compound, space group, system, functional, Os Mössbauer isomer shift with respect to the ¹⁸⁹Ir source [mm/s]
BaOs2O6, P-31m, 189Os Mössbauer spectrum, r2SCAN, -0.01
double perovskite Ba2ScOsO6, -, 189Os nuclear gamma resonance (NGR) spectrum, r2SCAN, -0.05
SrOsF6, #2, 189Os nuclear gamma resonance (NGR) spectrum, r2SCAN, 1.38
RbPtOsO6, Imma, 189Os Mössbauer spectrum, r2SCAN, -1.31